First-principles data

With r2SCAN+rVV10, we obtain for CrGeSe₄ in C2/m a states at the Fermi level of 0.43 per eV per atom.
Calculations on the (001) surface plane of HoBiSe₃ in Pnma with r2SCAN+rVV10 (remark: 4f levels left out) yield a surface semilocal ionisation energy of 5.83 eV and a surface semilocal electron affinity of 4.54 eV.
Calculations on V₄InGeC₂ in P6̄m2 with r2SCAN yield an interband ε2 (0.5 eV) of 68, an interband ε2 (0.75 eV) of 48, an interband ε2 (1 eV) of 35, an interband ε2 (1.25 eV) of 21, an interband ε2 (1.5 eV) of 19 and an interband ε2 (2 eV) of 23.
Calculations on europium(II) thiocyanate in C2/c with r2SCAN and HSE06 yield a static permittivity of 6.
Calculations on the (011) surface of FeSO4 in Pnma (ending in half a plane of FeO2 over O) with r2SCAN+U yield a moment within spheres of topmost atoms (Fe) of 3.36 μB.
With PET-MAD-S 1.6 (machine-learned potential), we obtain for HfNbV₂C₄ in Cmmm a lowest optical phonon at the zone centre (negative if imaginary) of 23.59 cm⁻¹.
With r2SCAN + SOC, we obtain for C₉H₈N₄O₂S in P1̄ a valence spin splitting of 0.00 meV, a valence spin splitting coefficient α of 0.00 eV Å, a conduction spin splitting of 0.00 meV and a conduction spin splitting coefficient α of 0.00 eV Å.
Calculations on Mg₃AlSb₃ in Pnma with r2SCAN yield a field gradient Vzz (Al) of 0.72 ×10²¹ V/m², a field gradient's asymmetry (Al) of 0.14, a quadrupole coupling size (Al) of 2.54 MHz and a highest NQR line (Al) of 0.760 MHz.
Calculations on CsCoF₆ in C2/m with HSE06 yield a calculated least direct gap of 3.10 eV.
Calculations on the P_Te–Ag_Cd center in cubic cadmium telluride with HSE06 (remark: the host may rearrange around P_Te(+1)) yield a binding energy (positive if they attract) (Ag_Cd(0) + P_Te(+1) + h⁺ → Ag_Cd–P_Te(+2)) of 0.80 eV.
With r2SCAN+U, we obtain for Cs₈Fe₂O₇ in P2₁/c a distance to the next valence band of its spin of 0.00 eV.
With r2SCAN, we obtain for V4MoMn5 in P4/mmm an absorption of a small sphere in water (400 to 700 nm) of 9.7 μm²/μm³ and an absorption of a small sphere in water (700 to 1350 nm) of 5.7 μm²/μm³.